With r²SCAN with HSE06 band edges, we obtain for the VSi2–Si(100) interface, with Y segregated at the interface (remark: this method failed its lab check) an electron injection barrier of 0.55 eV and a hole injection barrier of 0.57 eV.

Calculations on the V_H defect in C6H4CsNO3 in P21/c (Wyckoff 4e, x = 0.43, y = 0.12, z = 0.7, equilibrated with the competing phases the compound would decompose into) with r²SCAN+rVV10 with HSE06 band edges yield an E_form at the VBM (q = +1) of 1.38 eV, an E_form at the VBM (q = 0) of 2.35 eV and an E_form at the VBM (q = -1) of 5.24 eV.

Calculations on holes in AlGeO3 in P-31m with HSE06 with spin–orbit coupling yield a maximum PF/τ at 300 K with a Seebeck coefficient of at least 100 μV/K in magnitude of 5.1 ×10¹⁰ W/(m K² s).

With r²SCAN with hybrid band edges, we obtain for amorphous Pr0.7Zr0.3O1N0.43 on GaN (remark: a learned potential made the glass; 4f levels left out) a VBO (barrier for holes) of -0.544 eV.

Calculations on ErFeIr in Imma with r²SCAN+DMFT at 600 K with a fixed double counting, paramagnetic (remark: 4f levels left out; 4f moments left out) yield a gap in the paramagnetic DMFT spectral function of 0.0 eV, a maximum instantaneous local moment along a single axis (DMFT) of 2.29 Bohr magnetons and a largest screened local moment along one axis from paramagnetic DMFT of 1.70 Bohr magnetons.

With PBEsol+DMFT, we obtain for CrTi2NbN4 in P2/m a calculated band-gap energy of 0.00 eV.

Calculations on NaAgMnI4 in I-4 with r²SCAN+U+rVV10 yield a principal component of the electric field gradient at the manganese site of -0.34 ×10²¹ V/m², a Mn-site field-gradient asymmetry parameter of 0.00, an absolute value of the nuclear quadrupole coupling constant of manganese of 2.70 MHz, a highest nuclear quadrupole resonance frequency of manganese of 0.810 MHz, a principal component of the electric field gradient at the iodine site of -18.8 ×10²¹ V/m² and an I-site field-gradient asymmetry parameter of 0.95.

With DFT-r2SCAN, we obtain for MgGdPd4In2 in R-3m a ΔEf of -0.74 eV atom⁻¹.

With DFT-r2SCAN, we obtain for Ba2HfZrF12 in C222 an excess enthalpy over a mechanical mixture of Cmme BaZrF6 and Cmme BaHfF6 of 0.064 meV atom⁻¹.

With DFT-r2SCAN, we obtain for the (100) surface plane of Li2MnTeO6 in C2 (7.1 Å thick film) a surface ionization potential (IP) of 6.77 eV.

Calculations on CaCoGa in P4/nmm with r²SCAN with spin–orbit coupling yield an orbital moment of Co for c-axis magnetisation of 0.058 Bohr magnetons and an orbital moment μL of Co for spins parallel to the a axis of 0.071 Bohr magnetons.

With DFT-r2SCAN, we obtain for CoRu5Sn6 in C2/m (under biaxial strain of +2.4% in the (001) plane, other dimensions fixed) (remark: doubtful) an E_strain of 20.61 meV atom⁻¹ and a mean in-plane normal stress in the tension-positive convention of 6.632 GPa.

Calculations on ScCuSi in Pnma with r²SCAN with spin–orbit coupling (remark: The undoped crystal's own electrons and holes change the coefficient by 10 μV/K or more up to 10²¹ per cm³ at 300 K, up to 10²¹ at 600 K and up to 10²¹ at 900 K, and the second set's often at heavier doping and lower temperature too. Those values hang on the overlap, and on giving electrons and holes the same relaxation time. r2SCAN can close a real gap. HSE06 gives these bands no gap) yield an undoped thermopower at 300 K with ∇T along a of 4 μV/K, an undoped thermopower at 600 K with ∇T along a of 11 μV/K, an undoped thermopower at 900 K with ∇T along a of 7 μV/K, an intrinsic Seebeck coefficient along the b axis at 300 K of 18 μV/K, an intrinsic Seebeck coefficient along the b axis at 600 K of 17 μV/K and an intrinsic Seebeck coefficient along the b axis at 900 K of 16 μV/K.

With DFT-PBEsol, we obtain for Cu2InAlS2TeSe in P1 a length of lattice vector a of 5.608 Å, a lattice parameter b of 5.629 Å, a lattice constant c of 17.27 Å, a crystal density of 5.055 g/cm3 and a ⟨dNN⟩ of 2.354 Å.

Calculations on Ca3Ge5 in P-62m with DFT-r2SCAN (remark: metallic, and in good metals electrons carry most of the heat) yield a K/μ of 1.34, a longitudinal speed of sound of 4.64 km s⁻¹, a transverse wave speed cT of 2.84 km s⁻¹, a mean acoustic wave velocity of 3.13 km s⁻¹, a TD of 326 K and a κ_min of 0.70 W/(m K).

With r²SCAN+rVV10, we obtain for Bi2Ge2S5 in P21/m a crystal density of 5.90 g/cm3, a formation energy ΔEcp relative to the most competing phases of 62 meV atom⁻¹ and a cohesion energy of 3.50 eV atom⁻¹.

Calculations on the neutral V_Mg defect in Mg7Al22O40 in Cm (under Mg-rich growth conditions, 2a site at x = 0.41, y = 0, z = 0.21) with DFT-r2SCAN yield a formation energy of the unrelaxed defect of 9.77 eV and a change in total magnetization of 0.0 Bohr magnetons.

Calculations on Ba2SiTe2S2 in P21/m (T = 600 K) with r²SCAN+rVV10 yield a third-order force as a percentage of the second-order force for classical thermal displacements of 27, a percentage contribution of four-phonon processes to the scattering of heat-carrying phonons of 15 and a 100 × κC/(κP + κC) of 16.

With DFT-r2SCAN, we obtain for the (001) surface plane of BaIrP in Cmce (7.7 Å thick film) a ⟨dNN⟩ of 2.564 Å, a z_max − z_min of the slab's atomic positions of 6.449 Å and a minimum interatomic distance of 2.163 Å.

Calculations on electrons in ZnSnAs2 in R3m with r²SCAN with spin–orbit coupling (remark: The undoped crystal's own electrons and holes change the coefficient by 10 μV/K or more up to 10¹⁹ per cm³ at 300 K, up to 10²⁰ at 600 K and up to 10²⁰ at 900 K, and the second set's often at heavier doping and lower temperature too. Those values hang on the gap, and on giving electrons and holes the same relaxation time. r2SCAN usually makes a gap too narrow. HSE06 gives these bands a gap of 0.04 eV) yield a highest power factor normalised by the relaxation time at 300 K of 13 ×10¹⁰ W/(m K² s), a highest power factor normalised by the relaxation time at 600 K of 33 ×10¹⁰ W/(m K² s) and a highest power factor normalised by the relaxation time at 900 K of 57 ×10¹⁰ W/(m K² s).

With DFT-r2SCAN, we obtain for Ho(SO4)F in Pnma an electron effective mass for density of states calculations of 2.2 m_e, an effective conduction band density of states (300 K) of 8.4e+19 cm⁻³ and a gap to the next-higher conduction band of 0.00 eV.

With r²SCANh, we obtain for spinel ZnMn2O4 (remark: in its own antiferromagnetic order) a magnetization M of 0.00 μB per atom.

Calculations on cubic PbTe(110) covered by cubic RbCl(110), lattice match 3 with r²SCAN+rVV10 yield an ideal work of separation of 0.574 J/m^2, a minimum atom–atom distance between film and substrate of 3.32 Å and an interfacial dipole of -1.11 eV.

With DFT-r2SCAN, we obtain for Ni2CoSe4 in P-1 a DOS at EF of 0.40 per eV per atom.

With HSE06+BSE, we obtain for SrNiSO6 in P312 (under biaxial strain of +1% in the (0001) plane, other dimensions fixed) a lowest dipole-allowed exciton energy of 2.246 eV.

Calculations on Mn3Ni in I4/mmm with DFT-r2SCAN yield a bulk modulus B0 of 111 GPa.

With r²SCAN+U, we obtain for AgZnNiF6 in C2/c a volume magnetization μ0M of 0.10 T.

Calculations on K2CaNpF8 in I-4m2 with r²SCAN+U yield a magnetization M of 0.25 μB per atom.

With r²SCAN+rVV10, we obtain for hexagonal NbB2(0001) covered by monoclinic Ni3Sn4(100), lattice match 2 an ideal work of separation of 3.81 J/m^2, a minimum atom–atom distance between film and substrate of 2.50 Å and a contact potential Vc of -0.0694 eV.

Calculations on YSnF7 in P21/c (T = 600 K) with DFT-r2SCAN yield a median phonon mean free path for heat conduction of 9.0 nm, a median group speed of heat-conducting phonon modes of 2.9 km s⁻¹ and a median τ of heat-carrying phonons of 3.2 ps.

With DFT-r2SCAN, we obtain for TlCaHfF7 in Cmcm a principal component of the electric field gradient at the hafnium site of -5.63 ×10²¹ V/m², a Hf-site field-gradient asymmetry parameter of 0.03, an absolute value of the nuclear quadrupole coupling constant of hafnium of 458 MHz and a highest nuclear quadrupole resonance frequency of hafnium of 98.2 MHz.

With DFT-r2SCAN, we obtain for V5Mo4Zn in P4/mmm a CIE 1976 lightness of 81, a CIELAB a* of 0.00, a CIELAB b* of 3 and a CIELAB chroma of 3.